crystal, symmetry, functional, theoretical band gap in the presence of spin-orbit coupling [eV]
Pd6Ag5Au, C2/m, r²SCAN, 0.00